Computed values

r²SCAN+SOC predicts that CB electrons in CaAuP [P63/mmc, no. 194] (remark: The undoped crystal's own electrons and holes change the coefficient by 10 μV/K or more up to 10²⁰ per cm³ at 300 K, up to 10²¹ at 600 K and up to 10²¹ at 900 K, and the second set's often at heavier doping and lower temperature too. Those values hang on the overlap, and on giving electrons and holes the same relaxation time. r2SCAN can close a real gap) has a Seebeck coefficient α for a doping density of 1e+18/cm³ at 300 K of -3 μV/K, a Seebeck coefficient α for a doping density of 1e+19/cm³ at 300 K of -5 μV/K, a Seebeck coefficient α for a doping density of 1e+20/cm³ at 300 K of -25 μV/K and a Seebeck coefficient α for a doping density of 1e+21/cm³ at 300 K of -63 μV/K.

r²SCAN+SOC gives hole carriers in ordered HfSe1.5S0.5 [P-3m1, no. 164] (remark: The undoped crystal's own electrons and holes change the coefficient by 10 μV/K or more up to 10¹⁹ per cm³ at 900 K, and the second set's often at heavier doping and lower temperature too. Those values hang on the gap, and on giving electrons and holes the same relaxation time. r2SCAN usually makes a gap too narrow. HSE06 gives these bands a gap of 1.05 eV) a Seebeck coefficient α for a doping density of 1e+18/cm³ at 300 K of 474 μV/K, a Seebeck coefficient α for a doping density of 1e+19/cm³ at 300 K of 286 μV/K, a Seebeck coefficient α for a doping density of 1e+20/cm³ at 300 K of 134 μV/K and a Seebeck coefficient α for a doping density of 1e+21/cm³ at 300 K of 34 μV/K.

HSE06+SOC gives electrons in Ba3Ga2O6 [I4/mmm] a Seebeck coefficient α for a doping density of 1e+18/cm³ at 300 K of -399 μV/K, a Seebeck coefficient α for a doping density of 1e+19/cm³ at 300 K of -210 μV/K and a Seebeck coefficient α for a doping density of 1e+20/cm³ at 300 K of -74 μV/K.

HSE06+SOC gives CB electrons in pyrite-type ZnS2 a Seebeck coefficient α for a doping density of 1e+18/cm³ at 300 K of -586 μV/K, a Seebeck coefficient α for a doping density of 1e+19/cm³ at 300 K of -388 μV/K, a Seebeck coefficient α for a doping density of 1e+20/cm³ at 300 K of -200 μV/K and a Seebeck coefficient α for a doping density of 1e+21/cm³ at 300 K of -66 μV/K.

r²SCAN+SOC predicts that electrons in Bi2Sn2Te5 [P-3m1] (remark: The undoped crystal's own electrons and holes change the coefficient by 10 μV/K or more up to 10¹⁹ per cm³ at 300 K, up to 10²⁰ at 600 K and up to 10²⁰ at 900 K, and the second set's often at heavier doping and lower temperature too. Those values, of which some even have their sign reversed, hang on the overlap, and on giving electrons and holes the same relaxation time. r2SCAN can close a real gap. HSE06 gives these bands no gap) has a Seebeck coefficient α for a doping density of 1e+18/cm³ at 300 K of 127 μV/K, a Seebeck coefficient α for a doping density of 1e+19/cm³ at 300 K of 80 μV/K and a Seebeck coefficient α for a doping density of 1e+20/cm³ at 300 K of -47 μV/K.

HSE06+SOC predicts that CB electrons in wurtzite-stannite Cu2CdSiSe4 has a Seebeck coefficient α for a doping density of 1e+18/cm³ at 300 K of -247 μV/K, a Seebeck coefficient α for a doping density of 1e+19/cm³ at 300 K of -90 μV/K and a Seebeck coefficient α for a doping density of 1e+20/cm³ at 300 K of -25 μV/K.

r²SCAN+SOC predicts that CB electrons in vacancy-ordered double perovskite Cs2PtCl6 has a Seebeck coefficient α for a doping density of 1e+18/cm³ at 300 K of -570 μV/K, a Seebeck coefficient α for a doping density of 1e+19/cm³ at 300 K of -373 μV/K, a Seebeck coefficient α for a doping density of 1e+20/cm³ at 300 K of -186 μV/K and a Seebeck coefficient α for a doping density of 1e+21/cm³ at 300 K of -54 μV/K.

r²SCAN+SOC gives electrons in Al3O3N [R-3m] a Seebeck coefficient α for a doping density of 1e+18/cm³ at 300 K of -371 μV/K, a Seebeck coefficient α for a doping density of 1e+19/cm³ at 300 K of -184 μV/K and a Seebeck coefficient α for a doping density of 1e+20/cm³ at 300 K of -54 μV/K.

HSE06+SOC predicts that holes in ZrSn2O6 [P-31m] has a Seebeck coefficient α for a doping density of 1e+18/cm³ at 300 K of 722 μV/K, a Seebeck coefficient α for a doping density of 1e+19/cm³ at 300 K of 524 μV/K, a Seebeck coefficient α for a doping density of 1e+20/cm³ at 300 K of 328 μV/K and a Seebeck coefficient α for a doping density of 1e+21/cm³ at 300 K of 156 μV/K.

HSE06+SOC predicts that electrons in Y2ScN3 [P-3m1] has a Seebeck coefficient α for a doping density of 1e+18/cm³ at 300 K of -446 μV/K, a Seebeck coefficient α for a doping density of 1e+19/cm³ at 300 K of -252 μV/K, a Seebeck coefficient α for a doping density of 1e+20/cm³ at 300 K of -92 μV/K and a Seebeck coefficient α for a doping density of 1e+21/cm³ at 300 K of -23 μV/K.

r²SCAN+SOC predicts that hole carriers in La2ZnTiO6 [P21/c, no. 14] has a Seebeck coefficient α for a doping density of 1e+18/cm³ at 300 K of 605 μV/K, a Seebeck coefficient α for a doping density of 1e+19/cm³ at 300 K of 410 μV/K, a Seebeck coefficient α for a doping density of 1e+20/cm³ at 300 K of 240 μV/K and a Seebeck coefficient α for a doping density of 1e+21/cm³ at 300 K of 112 μV/K.

HSE06+SOC gives holes in AgAuTeSe3 [P21/m] a Seebeck coefficient α for a doping density of 1e+18/cm³ at 300 K of 393 μV/K, a Seebeck coefficient α for a doping density of 1e+19/cm³ at 300 K of 212 μV/K, a Seebeck coefficient α for a doping density of 1e+20/cm³ at 300 K of 78 μV/K and a Seebeck coefficient α for a doping density of 1e+21/cm³ at 300 K of 25 μV/K.